| formula | symmetry | method | result |
|---|---|---|---|
| AlZn2BaSi | I4mm | DFT (r2SCAN) | elastic constant (C11) 101 GPa; elastic constant (C12) 29.2 GPa; elastic constant (C13) 42.7 GPa; elastic constant (C33) 99.3 GPa; elastic constant (C44) 57.1 GPa; elastic constant (C66) 39.7 GPa |
| iron disilicide (FeSi2) | Cmce | DFT (r2SCAN) | elastic constant (C44) 153 GPa; elastic constant (C55) 139 GPa; elastic constant (C66) 144 GPa |
| C11H11BrN2O2S | P-1 | r2SCAN+rVV10 | elastic constant (C45) -2.0 GPa; elastic constant (C46) 0.0 GPa; elastic constant (C56) 1.3 GPa |
| barium hexafluoroantimonate (BaSb2F12) | P-1 | r2SCAN+rVV10 | elastic constant (C44) 20.8 GPa; elastic constant (C55) 16.3 GPa; elastic constant (C66) 20.4 GPa; elastic constant (C14) -3.5 GPa; elastic constant (C15) 5.4 GPa; elastic constant (C16) -5.6 GPa |
| FeTi4P6O24 | P-1 | r2SCAN+U | elastic constant (C44) 66.3 GPa; elastic constant (C55) 60.7 GPa; elastic constant (C66) 55.2 GPa; elastic constant (C14) -1.6 GPa; elastic constant (C15) -10.6 GPa; elastic constant (C16) -10.6 GPa |
| FeCr3P4 | Pm | DFT (r2SCAN) | elastic constant (C46) -10.7 GPa |
| NbHoSr2O6 | P21/c | DFT (r2SCAN) | elastic constant (C44) 83.1 GPa; elastic constant (C55) 75.2 GPa; elastic constant (C66) 89.6 GPa; elastic constant (C15) -1.1 GPa; elastic constant (C25) 6.1 GPa; elastic constant (C35) -7.4 GPa |
| CoY2La2 | C2/m | DFT (r2SCAN) | elastic constant (C11) 55.7 GPa; elastic constant (C12) 27.0 GPa; elastic constant (C13) 11.9 GPa; elastic constant (C22) 55.6 GPa; elastic constant (C23) 30.7 GPa; elastic constant (C33) 47.3 GPa |
| BaSrPdSi3 | Fmmm | DFT (r2SCAN) | elastic constant (C11) 146 GPa; elastic constant (C12) 32.4 GPa; elastic constant (C13) 46.4 GPa; elastic constant (C22) 101 GPa; elastic constant (C23) 29.6 GPa; elastic constant (C33) 140 GPa |
| Zn7AuY2 | P-4m2 | DFT (r2SCAN) | elastic constant (C11) 102 GPa; elastic constant (C12) 77.6 GPa; elastic constant (C13) 85.2 GPa; elastic constant (C33) 112 GPa; elastic constant (C44) 38.8 GPa; elastic constant (C66) 37.2 GPa |
| Y6Sb5S | C2/m | r2SCAN+rVV10 | elastic constant (C11) 126 GPa; elastic constant (C12) 34.8 GPa; elastic constant (C13) 48.3 GPa; elastic constant (C22) 124 GPa; elastic constant (C23) 47.9 GPa; elastic constant (C33) 111 GPa |
| BiGdO3 | Cm | r2SCAN and HSE06 | elastic constant (C46) 0.9 GPa |